Simulation summary

With r²SCAN, we obtain for Y2SeS [R3m] a plasma frequency of 1.26 eV, a Fermi-surface rms average of vF of 3.46 ×10⁵ m/s, an interconnect figure of merit ρλ of 113 ×10⁻¹⁶ Ω m², a smallest principal plasma frequency of 1.01 eV, a ħω_p (max) of 1.37 eV and an electrical resistivity times electron mean free path (ρ·λ) for transport along the best axis of 95.9 ×10⁻¹⁶ Ω m².
Calculations on a hydrogen interstitial defect in ZnMgS2 [Pmc2_1] (in the growth that favours it most) with r²SCAN with HSE06 band edges yield a formation energy (EF = Eg/2) of 1.83 eV.
Calculations on Fe2Zr2GeSiC [Cm] with r²SCAN yield a modulus of rigidity of 94.2 GPa, a Young modulus of 237 GPa, a Poisson's ratio σ of 0.26, a theoretical density of 6.72 g/cc, a modulus of hydrostatic compression of 161 GPa and a universal anisotropy index A^U of 0.59.
Calculations on FeBe2Y2Si2O10 [P2_1/c] with r²SCAN+U yield a band gap pressure coefficient of -2.1 meV/GPa, a calculated slope of Eg versus the natural logarithm of volume of 0.32 eV, a calculated aV (lowest direct gap) of 0.36 eV, a logarithmic derivative of the magnetic moment with respect to volume of 0.00 and a modulus of hydrostatic compression of 156 GPa.